{"compound": "cubic PtAg3", "space_group": "No. 221", "system": "under uniaxial strain of +2% in the [001] direction", "method": "WC", "lowest Γ-point phonon frequency excluding acoustic modes (imaginary reported as negative) [1/cm]": 113.2}
{"compound": "monoclinic Cu2HgSiTe3Se", "space_group": "No. 8", "system": "nitrogen substitutional on tellurium (N_Te), 4b site (0.13, 0.23, 0.76), under growth conditions most favorable to the defect", "method": "r2SCAN+rVV10 with HSE06 band edges", "defect formation energy of the 0 charge state for EF at the valence band edge [eV]": 3.62, "defect formation energy of the -1 charge state for EF at the valence band edge [eV]": 3.65}
{"compound": "B20 RuGe", "space_group": "No. 198", "system": "silicon substitutional on germanium (Si_Ge), in the growth regime where the defect forms most readily", "method": "r2SCAN with HSE06 band edges", "defect formation energy of the 0 charge state for EF at the valence band edge [eV]": 0.11}
{"compound": "YScNiRu", "space_group": "P4mm", "method": "r2SCAN", "unscreened plasma energy of the conduction electrons [eV]": 3.66, "minimum principal-axis bare plasma energy ħω_p,min [eV]": 3.08, "energy of the lowest plasmon mode [eV]": 11.55, "−Re(ε)/Im(ε) at a wavelength of 633 nm": 0.22, "solar absorptivity of the opaque material [%]": 41, "luminous transmittance of a 10 nm thick film [%]": 35}
{"compound": "tetragonal SrPb3Se4", "space_group": "No. 139", "method": "r2SCAN shifted to the HSE06 gap with spin–orbit coupling", "computed E_onset − Eg [eV]": 0.12, "direct absorption onset at α = 10 μm⁻¹ [eV]": 1.32, "589 nm absorption coefficient due to k-conserving transitions [per μm]": 30, "photovoltaic efficiency limit of a 0.5 μm film from direct optical transitions [%]": 7.2}
{"compound": "rhombohedral Cd3Hg2S5", "space_group": "No. 160", "system": "under uniaxial strain of -3% in the [0001] direction", "method": "r2SCAN+D3(BJ)", "average volume per atom [A^3/atom]": 25}
{"compound": "Ba3TiMo2O9", "space_group": "C2", "method": "r2SCAN+U and PBEsol+U", "elastic stiffness C46 [GPa]": -1.1}
{"compound": "U2Al3C4", "space_group": "P63/mmc", "method": "r2SCAN", "mean Bader effective charge QB of U [e]": 1.67, "mean Bader effective charge QB of Al [e]": 2.33, "mean Bader effective charge QB of C [e]": -2.58}
{"compound": "hexagonal Sc8CoAl3", "space_group": "No. 186", "method": "r2SCAN", "heat of formation [eV per atom]": -0.3}
{"compound": "monoclinic LiTa3O8", "space_group": "No. 14", "method": "PBEsol", "shear modulus (VRH average) [GPa]": 66.54, "Hill-averaged Young's modulus [GPa]": 167.3, "polycrystalline Poisson's ratio ν (Hill average)": 0.257, "longitudinal acoustic velocity (polycrystalline average) [km/s]": 4.972, "polycrystalline transverse sound velocity [km/s]": 2.844}
{"compound": "monoclinic Y5TeSe4", "space_group": "No. 12", "method": "r2SCAN+rVV10", "elastic shear modulus [GPa]": 35.2, "modulus of elasticity [GPa]": 92.4, "ν": 0.31, "density ρ [g/cm3]": 5.98, "bulk modulus B [GPa]": 81.6, "universal anisotropy index (5G_V/GR + KV/KR − 6)": 4.2}
{"compound": "tetragonal CdZnTe2", "space_group": "No. 122", "method": "G0W0@r2SCAN", "hole complexity factor (G0W0)": 1.6, "mh* (G0W0, lightest direction) [m0]": 0.49, "mh* (G0W0, heaviest direction) [m0]": 0.50, "assured hole complexity factor (G0W0)": 1.6, "assured valence-band density of states effective mass in the G0W0 approximation [m0]": 0.66}
{"compound": "monoclinic C15H12ClNO2", "space_group": "No. 5", "method": "r2SCAN+rVV10 shifted to the HSE06 gap", "refractive index along the b axis at 589 nm": 1.71, "refractive index at 589 nm in a direction 42° from the a axis": 1.83, "n(589 nm) at 25° from c": 1.89}
{"compound": "monoclinic Tl2MnZr2S6", "space_group": "No. 12", "method": "r2SCAN+rVV10", "n(S 3p) per atom summed over filled states": 4.7, "VBM-referenced center of mass of the occupied S 3p partial DOS [eV]": -2.80}
{"compound": "NbVO4", "space_group": "P2/c", "method": "r2SCAN+U", "average spin moment per V atom including induced moments [Bohr magnetons]": 2}
{"compound": "orthorhombic Ba2Pt8As", "space_group": "No. 38", "method": "r2SCAN", "CIELAB lightness L*": 80, "a* value": 1, "CIELAB b*": 4, "C* value in CIELAB color space": 4}